TaPd5 intermetallic (space group #10) by PBEsol → unit-cell volume 89.15 Å³, number of atoms in the cell 6
ordered AlP0.5Sb0.5 (space group #115) by rev-vdW-DF2 → unit-cell volume (4 atoms) 100.5 Å³, volume per atom 25.14 Å³
cesium indium telluride (CsInTe2) (space group #40) by PBEsol → unit-cell volume (16 atoms) 777.5 Å³
Na5In2Ga3O10 (space group C2/m) by r2SCAN+rVV10 → unit-cell volume 438.4 Å³, number of formula units Z 2
MgTiFe4 intermetallic (space group #216) by EAM (force field) → unit-cell volume (Z = 4) 337.6 Å³
Ag2GeSiTe4 (space group Ama2) by MACE-MPA-0 (machine-learned potential) → unit-cell volume 1064 Å³, number of formula units Z 4
MgLa3Ru intermetallic (space group #221) by PBEsol → unit-cell volume 162.5 Å³, number of formula units Z 1, volume per atom 32.51 Å³
zinc gallium selenide (Zn3Ga2Se6) (space group #5) by r2SCAN → unit-cell volume 520.7 Å³, number of formula units Z 2
wurtzite-stannite CZGeS (space group #31) by HSE06 → unit-cell volume (16 atoms) 302.6 Å³, volume per atom 18.92 Å³
CsLuCl3 (space group P63/mmc) by r2SCAN+rVV10 → unit-cell volume 289.8 Å³, number of formula units Z 2
scandium bismuth aluminum oxide (Sc2BiAlO6) (space group #146) by PET-OMat-S+D3(BJ) (machine-learned potential) → unit-cell volume (hexagonal axes) 359.0 Å³, number of formula units Z 3
cadmium pyroborate (Cd2B2O5) (space group #2) by r2SCAN → unit-cell volume 210.8 Å³, number of atoms in the cell 18
Sr2HfO4 (space group Pbam) by PBE → unit-cell volume (14 atoms) 212.3 Å³
NbPtNi4 intermetallic (space group #216) by HSE06 → unit-cell volume (Z = 4) 289.2 Å³
Cu23Ag17 intermetallic (space group #1) by r2SCAN → unit-cell volume 561.2 Å³, number of atoms in the cell 40, volume per atom 14.03 Å³
SrCd2AgZn intermetallic (space group #42) by r2SCAN → unit-cell volume (Z = 4) 479.6 Å³
HfCoNiGa (space group F-43m) by r2SCAN → unit-cell volume 220.6 Å³, number of atoms in the cell 16, volume per atom 13.79 Å³
Sc7As3 (space group I4/mcm) by r2SCAN → unit-cell volume (Z = 8) 1670 Å³
sodium cadmium oxide (Na4CdO3) (space group #44) by r2SCAN → unit-cell volume (16 atoms) 239.8 Å³
Chevrel-phase ThMo6S8 by r2SCAN → unit-cell volume (hexagonal axes, Z = 3) 826.2 Å³
TiTaRu2 (space group Fm-3m) by r2SCAN → unit-cell volume 242.1 Å³, number of atoms in the cell 16
PbSi3C2Ge2 (space group P3m1) by PBE → unit-cell volume (Z = 1) 134.4 Å³
CuIn2AsTe2 (space group I-4m2) by r2SCAN → unit-cell volume (Z = 2) 356.5 Å³, volume per atom 29.71 Å³
L10 titanium monoaluminide by PET-OMAD-S (machine-learned potential) → unit-cell volume 31.55 Å³, number of formula units Z 1, volume per atom 15.78 Å³
paraelectric antimony sulphoiodide (space group #62) by PBE+D3 → unit-cell volume (12 atoms) 346.7 Å³
GaMg2Ge (space group R3m) by PET-OMat-S (machine-learned potential) → unit-cell volume (hexagonal axes, Z = 3) 261.2 Å³
Dy2InGe2 (space group P4/mbm) by r2SCAN → unit-cell volume (10 atoms) 225.2 Å³
NiRuAl intermetallic (space group #156) by MACE-MPA-0 (machine-learned potential) → unit-cell volume (Z = 1) 38.81 Å³
NbV2Pd3 intermetallic (space group #123) by r2SCAN → unit-cell volume (Z = 1) 87.72 Å³
Ba4HgCdSn2 intermetallic (space group #166) by PBE → unit-cell volume (hexagonal axes) 916.8 Å³, number of formula units Z 3
lanthanum oxide (LaO3) (space group #63) by r2SCAN → unit-cell volume 214.8 Å³, number of formula units Z 4
platinum nickel germanide (Pt5NiGe3) (space group #38) by r2SCAN → unit-cell volume 268.8 Å³, number of atoms in the cell 18